Simulation summary

Calculations on rubidium cadmium oxide (Rb2CdO2) (Pbcn, #60) with r²SCAN shifted to the HSE06 gap yield a calculated excess of the optical onset over the energy gap of 0.11 eV, a lowest photon energy with direct absorption coefficient α_dir ≥ 10 μm⁻¹ of 3.71 eV, a linear absorption coefficient (direct transitions, 589 nm) of 0.00 per μm and an ideal solar cell efficiency for a 0.5 μm thick absorber with direct absorption only of 7.2 %.
With r²SCAN+U shifted to the HSE06 gap, we obtain for cesium cerium niobium oxide (CsCeNb2O7) (P4/mmm, #123) a calculated excess of the optical onset over the energy gap of 0.23 eV, a lowest photon energy with direct absorption coefficient α_dir ≥ 10 μm⁻¹ of 5.51 eV, a linear absorption coefficient (direct transitions, 589 nm) of 0.45 per μm and an ideal solar cell efficiency for a 0.5 μm thick absorber with direct absorption only of 14.0 %.
Calculations on Li4Ra3As4 (Immm) with r²SCAN+rVV10 shifted to the HSE06 gap yield a calculated excess of the optical onset over the energy gap of 0.94 eV, a lowest photon energy with direct absorption coefficient α_dir ≥ 10 μm⁻¹ of 2.72 eV, a linear absorption coefficient (direct transitions, 589 nm) of 7.2 per μm and an ideal solar cell efficiency for a 0.5 μm thick absorber with direct absorption only of 13.7 %.
Calculations on barium zinc arsenide (Ba2Zn2As3) (C2/m, #12) with r²SCAN+rVV10 shifted to the HSE06 gap yield a calculated excess of the optical onset over the energy gap of 0.48 eV, a lowest photon energy with direct absorption coefficient α_dir ≥ 10 μm⁻¹ of 1.61 eV, a linear absorption coefficient (direct transitions, 589 nm) of 15 per μm and an ideal solar cell efficiency for a 0.5 μm thick absorber with direct absorption only of 13.7 %.
Calculations on lanthanum bismuth selenide (La3BiSe6) (Cmc2_1, #36) with r²SCAN+rVV10 shifted to the HSE06 gap yield a calculated excess of the optical onset over the energy gap of 0.14 eV, a lowest photon energy with direct absorption coefficient α_dir ≥ 10 μm⁻¹ of 2.36 eV, a linear absorption coefficient (direct transitions, 589 nm) of 0.15 per μm and an ideal solar cell efficiency for a 0.5 μm thick absorber with direct absorption only of 18.3 %.
Calculations on cadmium zinc sulfide (CdZnS2) (P3m1, #156) with r²SCAN shifted to the HSE06 gap yield a calculated excess of the optical onset over the energy gap of 0.05 eV, a lowest photon energy with direct absorption coefficient α_dir ≥ 10 μm⁻¹ of 4.00 eV, a linear absorption coefficient (direct transitions, 589 nm) of 0.00 per μm and an ideal solar cell efficiency for a 0.5 μm thick absorber with direct absorption only of 11.2 %.
Calculations on InGaAsP (R3m, #160) with r²SCAN+rVV10 shifted to the HSE06 gap yield a calculated excess of the optical onset over the energy gap of 0.10 eV, a lowest photon energy with direct absorption coefficient α_dir ≥ 10 μm⁻¹ of 2.46 eV, a linear absorption coefficient (direct transitions, 589 nm) of 4.5 per μm and an ideal solar cell efficiency for a 0.5 μm thick absorber with direct absorption only of 19.9 %.
With r²SCAN+rVV10 shifted to the HSE06 gap, we obtain for C2H6Te2 (C2/c, #15) a calculated excess of the optical onset over the energy gap of 0.01 eV, a lowest photon energy with direct absorption coefficient α_dir ≥ 10 μm⁻¹ of 2.21 eV, a linear absorption coefficient (direct transitions, 589 nm) of 0.00 per μm and an ideal solar cell efficiency for a 0.5 μm thick absorber with direct absorption only of 20.2 %.
Calculations on zinc iron tin oxide (ZnFeSnO4) (P4_122, #91) with r²SCAN+U shifted to the HSE06 gap yield a calculated excess of the optical onset over the energy gap of 1.56 eV, a lowest photon energy with direct absorption coefficient α_dir ≥ 10 μm⁻¹ of 4.64 eV, a linear absorption coefficient (direct transitions, 589 nm) of 0.10 per μm and an ideal solar cell efficiency for a 0.5 μm thick absorber with direct absorption only of 4.4 %.
Calculations on ZnSiAsP (Cc) with r²SCAN shifted to the HSE06 gap yield a calculated excess of the optical onset over the energy gap of 0.97 eV, a lowest photon energy with direct absorption coefficient α_dir ≥ 10 μm⁻¹ of 3.06 eV, a linear absorption coefficient (direct transitions, 589 nm) of 0.012 per μm and an ideal solar cell efficiency for a 0.5 μm thick absorber with direct absorption only of 5.1 %.
With r²SCAN+rVV10 shifted to the HSE06 gap, we obtain for barium gallium titanium selenide (Ba2GaTiSe5) (Cmc2_1, #36) a calculated excess of the optical onset over the energy gap of 0.21 eV, a lowest photon energy with direct absorption coefficient α_dir ≥ 10 μm⁻¹ of 3.05 eV, a linear absorption coefficient (direct transitions, 589 nm) of 4.9 per μm and an ideal solar cell efficiency for a 0.5 μm thick absorber with direct absorption only of 17.9 %.
With r²SCAN shifted to the HSE06 gap, we obtain for Nd2S3 (Pnma) (remark: 4f levels left out) a calculated excess of the optical onset over the energy gap of 0.79 eV, a lowest photon energy with direct absorption coefficient α_dir ≥ 10 μm⁻¹ of 2.97 eV, a linear absorption coefficient (direct transitions, 589 nm) of 0.99 per μm and an ideal solar cell efficiency for a 0.5 μm thick absorber with direct absorption only of 13.1 %.